First-principles data

ScGaAlN3 [Imm2, #44] ((001) plane strained biaxially by -1%) was studied in DFT-PBE, where its longest Ga bond length in the first coordination shell equals 2.209 Å and its (001) out-of-plane strain equals 0.453 %.